With PBEsol+DMFT, we obtain for tetragonal TiAu2Zn [P4/mmm] a Sommerfeld coefficient of 11.008 mJ/(mol K²).
Calculations on Ta5Ru [C2/m] with PBEsol+DMFT yield a Sommerfeld coefficient of 10.056 mJ/(mol K²).
Calculations on monoclinic NiAl5 [C2/m] with PBEsol+DMFT yield a Sommerfeld coefficient of 5.922 mJ/(mol K²).
Calculations on rhombohedral ZrTi3Fe2Al6 [R3m] with PBEsol+DMFT yield a Sommerfeld coefficient of 56.16 mJ/(mol K²).
With PBEsol+DMFT, we obtain for rhombohedral Ba2PtNi3 [R-3m] (-2% uniaxial strain parallel to [0001]) a Sommerfeld coefficient of 8.130 mJ/(mol K²).
With PBEsol+DMFT, we obtain for Gd2CuO4 [I4/mmm] a Sommerfeld coefficient of 3.353 mJ/(mol K²).
With PBEsol+DMFT, we obtain for tetragonal Fe4NiAl5 [P4/mmm] a Sommerfeld coefficient of 41.44 mJ/(mol K²).
Calculations on tetragonal Fe6IrPdAl8 [I4/mmm] with PBEsol+DMFT yield a Sommerfeld coefficient of 76.38 mJ/(mol K²).
With PBEsol+DMFT, we obtain for Co3Au3Sn2 [Pm] (+2% uniaxial strain along [010]) a Sommerfeld coefficient of 43.752 mJ/(mol K²).
As measured, NbSi2 (P6222) has a Sommerfeld coefficient of 3.45 mJ/(mol K²) (low-temperature specific heat). Calculations on C54 niobium disilicide (NbSi2) with PBEsol+DMFT yield a Sommerfeld coefficient of 2.610 mJ/(mol K²).
Calculations on rhombohedral TaMoCN [R3m] with PBEsol+DMFT yield a Sommerfeld coefficient of 3.728 mJ/(mol K²).
With PBEsol+DMFT, we obtain for WRu2Ni [I4/mmm] a Sommerfeld coefficient of 11.984 mJ/(mol K²).
Calculations on the (110) surface plane of tetragonal PtNi4 [I4/m] (4.0 Å slab) with PBEsol+DMFT yield a Sommerfeld coefficient of 134.55 mJ/(mol K²).
With PBEsol+DMFT, we obtain for HfVPd10 [C2/m] a Sommerfeld coefficient of 38.66 mJ/(mol K²).
With PBEsol+DMFT, we obtain for Ba2IrCoCd4 [Amm2] a Sommerfeld coefficient of 21.768 mJ/(mol K²).
Calculations on MoOs3 [Pmmn] (-0.75% biaxial strain in the (100) plane) with PBEsol+DMFT yield a Sommerfeld coefficient of 7.488 mJ/(mol K²).
Calculations on orthorhombic Sc3NiCu2 [Cmmm] with PBEsol+DMFT yield a Sommerfeld coefficient of 9.588 mJ/(mol K²).
Calculations on the (010) surface plane of orthorhombic CoCrP2 [Pmc2_1] (11.5 Å slab) with PBEsol+DMFT yield a Sommerfeld coefficient of 19.744 mJ/(mol K²).
Calculations on TaV2 [Cmmm] (+1.6% uniaxial strain along [100]) with PBEsol+DMFT yield a Sommerfeld coefficient of 16.047 mJ/(mol K²).
With PBEsol+DMFT, we obtain for monoclinic Y2Co2CSi2 [C2/m] (P = 1.5 GPa) a Sommerfeld coefficient of 11.970 mJ/(mol K²).
With PBEsol+DMFT, we obtain for CrP [I41md] a Sommerfeld coefficient of 6.452 mJ/(mol K²).
Calculations on monoclinic V3S2Se3Te [Cm] with PBEsol+DMFT yield a Sommerfeld coefficient of 45.315 mJ/(mol K²).
With PBEsol+DMFT, we obtain for Ti3WCN2 [Imm2] a Sommerfeld coefficient of 7.735 mJ/(mol K²).
With PBEsol+DMFT, we obtain for rhombohedral Ni5AuSn6 [R-3] a Sommerfeld coefficient of 14.04 mJ/(mol K²).
With PBEsol+DMFT, we obtain for trigonal VSn2PtS8 [P-3m1] a Sommerfeld coefficient of 47.52 mJ/(mol K²).
Calculations on trigonal NbBrCl [P3m1] with PBEsol+DMFT yield a Sommerfeld coefficient of 3.915 mJ/(mol K²).
Calculations on A15 Cr3Pt [Pm-3n] with PBEsol+DMFT yield a Sommerfeld coefficient of 23.544 mJ/(mol K²).
With PBEsol+DMFT, we obtain for the (100) surface plane of tetragonal Hf2PdGe2 [P4/mbm] (6.5 Å slab) a Sommerfeld coefficient of 3.905 mJ/(mol K²).
With PBEsol+DMFT, we obtain for orthorhombic MgCo2AsP [Fmm2] a Sommerfeld coefficient of 9.495 mJ/(mol K²).
With PBEsol+DMFT, we obtain for cubic CrGe (chromium monogermanide) [P2_13] (biaxially strained by +0.5% in the (001) plane) a Sommerfeld coefficient of 21.18 mJ/(mol K²).
In the lab, CrO2 (P42/mnm) shows a Sommerfeld coefficient of 2.499 mJ/(mol K²) (fit including T^3/2 magnon term, specific heat). With PBEsol+DMFT, we obtain for cubic CrO2 (chromium(IV) oxide) [Pa-3] a Sommerfeld coefficient of 8.067 mJ/(mol K²).
Calculations on trigonal Mo2Zn [P-3m1] with PBEsol+DMFT yield a Sommerfeld coefficient of 2.796 mJ/(mol K²).